Simulation summary

With r²SCAN+U+rVV10, we obtain for molybdenum oxytrichloride in P4̄2₁m, No. 113 (remark: the magnetic order is undecided) a net moment per formula unit of 0.00 μB. Calculations on K₂NiH₆ in P3̄m1, No. 164 with r²SCAN yield a net moment per formula unit of 0.00 μB. Calculations on Ti2Ge2O5 in P-4m2 with r²SCAN+U yield a net moment per formula unit of 0.00 μB. With r²SCAN+rVV10, we obtain for OsBrCl₆ in C2/c, No. 15 a net moment per formula unit of 0.00 μB. Calculations on TlSmSe2 in R-3m with r²SCAN (remark: 4f moments left out) yield a net moment per formula unit of 0.00 μB. With LDA, we obtain for Th3P4-type La₃S₄ a net moment per formula unit of 0.00 μB. With r²SCAN+rVV10, we obtain for TaS3 in P-1 a net moment per formula unit of 0.00 μB. With r²SCAN, we obtain for TaNb₂Fe₅B₂ in P4/mbm, No. 127 a net moment per formula unit of 0.37 μB. Calculations on AcMg2 in P63/mmc with r²SCAN yield a net moment per formula unit of 0.00 μB. With r²SCAN+rVV10, we obtain for CrUO₅(SO₄) in P1̄, No. 2 a net moment per formula unit of 0.00 μB. With PBE, we obtain for ZrCrO₂ in P6̄, No. 174 (remark: another spin order may be lower) a net moment per formula unit of 2.34 μB. With r²SCAN, we obtain for FeCo₄Pt₆Mn in Pmm2, No. 25 (remark: another spin order may be lower) a net moment per formula unit of 17.20 μB. Calculations on K₂CoSi₂O₆ in C222₁, No. 20 with PBE+U (remark: another spin order may be lower) yield a net moment per formula unit of 3.00 μB. Calculations on Mg2Ga in Pnma with r²SCAN yield a net moment per formula unit of 0.00 μB. Calculations on TcCoSi₄ in I4/mcm, No. 140 with r²SCAN yield a net moment per formula unit of 0.00 μB. Calculations on LuPt2Ni in P4/mmm with PBEsol+SOC yield a net moment per formula unit of 0.37 μB.